Computed values

Task: estimate the r2SCAN+rVV10 result for non-crystalline GeSiTe (atomic ratio Ge:Si:Te = 17:41:42) (remark: a learned potential made the glass).
Answer: vibrational entropy at 300 K 4.31 k_B per atom and zero-point vibrational energy 36.1 meV/atom

Q: What does r2SCAN+rVV10 give for amorphous Si78Mg22 oxynitride with 78% N (remark: a learned potential made the glass)?
A: The vibrational entropy at 300 K is 1.40 k_B per atom and the zero-point vibrational energy is 104 meV/atom.

Task: estimate the r2SCAN+rVV10 result for amorphous Ta71Ti29 oxide (remark: a learned potential made the glass).
Answer: vibrational entropy at 300 K 2.36 k_B per atom and zero-point vibrational energy 72.5 meV/atom

Q: What does r2SCAN+rVV10 give for amorphous Ge43Ag19Te38 (remark: a learned potential made the glass)?
A: The vibrational entropy at 300 K is 5.46 k_B per atom and the zero-point vibrational energy is 21.2 meV/atom.

Q: What does r2SCAN+rVV10 give for non-crystalline Si₂₃Ca₅.₁Zn₄.₄Zr₄O₆₃.₅ (remark: a learned potential made the glass)?
A: The vibrational entropy at 300 K is 2.00 k_B per atom and the zero-point vibrational energy is 90.8 meV/atom.

Q: What does r2SCAN+rVV10 give for amorphous Al43Si38Zr10B9 oxynitride with 16% N (remark: a learned potential made the glass)?
A: The vibrational entropy at 300 K is 1.62 k_B per atom and the zero-point vibrational energy is 98.3 meV/atom.

Task: estimate the r²SCAN result for a-ZrCu (atomic ratio Zr:Cu = 67:33) (remark: a learned potential made the glass).
Answer: vibrational entropy at 300 K 4.59 k_B per atom and zero-point vibrational energy 25.6 meV/atom

Task: estimate the r2SCAN+rVV10 result for non-crystalline Ti₂₃.₉La₁₁.₃O₆₄.₈ (remark: a learned potential made the glass).
Answer: vibrational entropy at 300 K 2.36 k_B per atom and zero-point vibrational energy 68.3 meV/atom

Task: estimate the r2SCAN+rVV10 result for non-crystalline Hf₂₉.₁La₅.₁O₆₅.₈ (remark: a learned potential made the glass).
Answer: vibrational entropy at 300 K 2.55 k_B per atom and zero-point vibrational energy 65.0 meV/atom

Q: What does r²SCAN give for amorphous Fe69Ni21Zr10 (remark: a learned potential made the glass)?
A: The vibrational entropy at 300 K is 3.72 k_B per atom and the zero-point vibrational energy is 34.8 meV/atom.

Q: What does r2SCAN+rVV10 give for non-crystalline SbTe (atomic ratio Sb:Te = 37:63) (remark: a learned potential made the glass)?
A: The vibrational entropy at 300 K is 6.12 k_B per atom and the zero-point vibrational energy is 16.5 meV/atom.

Task: estimate the r²SCAN result for a-CoNiB (atomic ratio Co:Ni:B = 63:21:16) (remark: a learned potential made the glass).
Answer: vibrational entropy at 300 K 3.16 k_B per atom and zero-point vibrational energy 45.7 meV/atom

Q: What does r2SCAN+rVV10 give for non-crystalline Y₁₉.₈Hf₁₆.₈O₆₃.₄ (remark: a learned potential made the glass)?
A: The vibrational entropy at 300 K is 2.54 k_B per atom and the zero-point vibrational energy is 62.8 meV/atom.

Task: estimate the r2SCAN+rVV10 result for non-crystalline GeSbSeS (atomic ratio Ge:Sb:Se:S = 29:12:37:22) (remark: a learned potential made the glass).
Answer: vibrational entropy at 300 K 4.61 k_B per atom and zero-point vibrational energy 30.3 meV/atom

Q: What does r2SCAN+rVV10 give for amorphous Sb23Ge10Se67 (remark: a learned potential made the glass)?
A: The vibrational entropy at 300 K is 5.22 k_B per atom and the zero-point vibrational energy is 24.2 meV/atom.

Q: What does r2SCAN+rVV10 give for amorphous 97.4SiO$_2$–2.6La$_2$O$_3$ (mol%) (remark: a learned potential made the glass; the cells have voids)?
A: The vibrational entropy at 300 K is 1.74 k_B per atom and the zero-point vibrational energy is 103 meV/atom.

Q: What does r2SCAN+rVV10 give for non-crystalline Hf₃₁.₉Al₁.₇O₆₆.₄ (remark: a learned potential made the glass)?
A: The vibrational entropy at 300 K is 2.41 k_B per atom and the zero-point vibrational energy is 68.5 meV/atom.

Task: estimate the r2SCAN+rVV10 result for amorphous Sb58Se42 (remark: a learned potential made the glass).
Answer: vibrational entropy at 300 K 5.57 k_B per atom and zero-point vibrational energy 20.3 meV/atom

Task: estimate the r2SCAN+rVV10 result for amorphous Hf44Y35Ti21 oxide (remark: a learned potential made the glass).
Answer: vibrational entropy at 300 K 2.39 k_B per atom and zero-point vibrational energy 66.8 meV/atom

Task: estimate the r2SCAN+rVV10 result for amorphous Zn67Ga25In8 oxide (remark: a learned potential made the glass).
Answer: vibrational entropy at 300 K 2.72 k_B per atom and zero-point vibrational energy 61.3 meV/atom

Q: What does r2SCAN+rVV10 give for non-crystalline Si–Y–O–N (30.5 at.% Si, 9.1 at.% Y, 32 at.% O and 28.4 at.% N) (remark: a learned potential made the glass)?
A: The vibrational entropy at 300 K is 1.65 k_B per atom and the zero-point vibrational energy is 98.2 meV/atom.

Task: estimate the r2SCAN+rVV10 result for non-crystalline Zr₁₇.₇Si₁₅.₇O₆₆.₇ (remark: a learned potential made the glass).
Answer: vibrational entropy at 300 K 2.02 k_B per atom and zero-point vibrational energy 85.0 meV/atom

Task: estimate the r2SCAN+rVV10 result for non-crystalline Si₃₀Zr₃.₃O₆₆.₇ (remark: a learned potential made the glass; the cells have voids).
Answer: vibrational entropy at 300 K 1.74 k_B per atom and zero-point vibrational energy 101 meV/atom

Q: What does r2SCAN+rVV10 give for non-crystalline SiB₂.₅₂₂N₀.₈₂₆ (mass density 2.611 g cm⁻³) (remark: a learned potential made the glass)?
A: The vibrational entropy at 300 K is 1.200 k_B per atom and the zero-point vibrational energy is 111 meV/atom.